intermetallic Y6Pd2Ag (Immm)
functional: DFT-r2SCAN
electronic DOS at the Fermi energy: 0.95 per eV per atom

PSb3Zr5(21-30) surface (P63/mcm)
functional: DFT-r2SCAN
E_vac − EF: 4.01 eV

GeMoO5 (P4/n)
functional: DFT-HSE06
computed smallest valence-to-conduction band separation at the same k-point: 4.21 eV

GeSi6C (R3m), at 5 GPa
functional: SevenNet-0 (machine-learned potential)
minimum optical phonon frequency ω_min at the Γ point (imaginary modes negative): 80.14 1/cm